{"compound": "Fe13Ge3", "space_group": "Amm2, #38", "method": "DFT-r2SCAN", "energy above the convex hull [meV per atom]": 57, "cohesive energy (E_coh) [eV/atom]": 4.53, "total DOS at the Fermi energy [per eV per atom]": 0.56, "unrenormalized Sommerfeld coefficient γ_0 [mJ/(mol K²)]": 21.1, "mass density [g/cc]": 8.02}
{"compound": "melt-quenched amorphous Si0.47C0.53:H (34 at.% H, 1.958 g/cc)", "method": "r2SCAN+rVV10", "remark": "a learned potential made the glass", "vibrational entropy at 300 K [k_B per atom]": 1.050, "ZPE [meV per atom]": 159}
{"compound": "Co2NiPt6", "space_group": "Fmmm", "method": "DFT-r2SCAN", "energy above the convex hull [meV per atom]": 0.0, "cohesive energy (E_coh) [eV/atom]": 5.50, "total DOS at the Fermi energy [per eV per atom]": 0.68, "unrenormalized Sommerfeld coefficient γ_0 [mJ/(mol K²)]": 14.31, "mass density [g/cc]": 17.81, "E_form (SOC) [eV/atom]": -0.126}
{"compound": "Cu2CaGe", "space_group": "P63/mmc, #194", "method": "DFT-r2SCAN", "energy above the convex hull [meV per atom]": 82, "cohesive energy (E_coh) [eV/atom]": 3.74, "total DOS at the Fermi energy [per eV per atom]": 0.31, "unrenormalized Sommerfeld coefficient γ_0 [mJ/(mol K²)]": 2.88, "mass density [g/cc]": 5.41}